Computed values

formula	space group	functional	result
BaHIS	No. 186	WC	unit cell volume 259.6 Å³; number of atoms in the cell 8
6H-CSi	-	PET-OMAD-S+D3(BJ) (machine-learned potential)	unit cell volume (12 atoms) 122.0 Å³
LaOY₂Zr	No. 123	r²SCAN	unit cell volume 119.0 Å³; number of formula units Z 1
Cd₆S₅Se	No. 8	PET-OMat-S (machine-learned potential)	unit cell volume (24 atoms) 642.4 Å³; volume per atom 26.77 Å³
Bi₄P₂Te₃	No. 164	rev-vdW-DF2	unit cell volume (9 atoms) 271.9 Å³; volume per atom 30.21 Å³
Mo₅Ta₂	No. 139	EAM (force field)	unit cell volume (Z = 2) 226.6 Å³; volume per atom 16.19 Å³
Ir₃La₆Zn	No. 11	r²SCAN	unit cell volume 604.0 Å³; number of atoms in the cell 20
AlCo₃Zr₂	No. 194	GGA-PBEsol	unit cell volume 166.8 Å³; number of atoms in the cell 12; volume per atom 13.90 Å³
Sn2NF	Pccm	r²SCAN+rVV10	unit cell volume (8 atoms) 150.6 Å³; volume per atom 18.83 Å³
LaLuN₂	No. 123	LDA	unit cell volume (Z = 1) 61.43 Å³
Pd₂PtRb₂	No. 12	r²SCAN	unit cell volume 388.0 Å³; number of formula units Z 2; volume per atom 38.80 Å³
CuLi₂Sn₂	No. 164	r²SCAN	unit cell volume 187.6 Å³; number of atoms in the cell 10
Al₅Rh₄Ta	No. 123	LDA	unit cell volume 135.0 Å³; number of atoms in the cell 10; volume per atom 13.50 Å³
NiSiY	No. 109	r²SCAN	unit cell volume 216.5 Å³; number of formula units Z 4; volume per atom 18.04 Å³
Al₃CoHf₂	No. 194	r²SCAN	unit cell volume 192.7 Å³; number of atoms in the cell 12
O₂Ti(B)	-	SevenNet-0 (machine-learned potential)	unit cell volume (Z = 8) 293.3 Å³
Ti5SnSi2	I4/mcm	PET-OMat-S (machine-learned potential)	unit cell volume 535.1 Å³; number of formula units Z 4
CrNiPt₂	No. 139	r²SCAN	unit cell volume 109.5 Å³; number of atoms in the cell 8
IrPd3	Pm-3m	rMS-RPBEl	unit cell volume (Z = 1) 57.86 Å³; volume per atom 14.47 Å³
AsO₅V	No. 129	SevenNet-0+D3(BJ) (machine-learned potential)	unit cell volume 181.3 Å³; number of formula units Z 2; volume per atom 12.95 Å³
Cl₂ILi₂Tl	No. 121	HISS	unit cell volume (Z = 4) 646.3 Å³
AsCd₄I₂Sb	No. 82	GGA-PBEsol	unit cell volume (Z = 2) 556.5 Å³
Tl3BO3	P63/m	r²SCAN+rVV10	unit cell volume 270.2 Å³; number of atoms in the cell 14
C₆H₁₆Cl₄N₂Pb	No. 14	r²SCAN+rVV10	unit cell volume (58 atoms) 678.6 Å³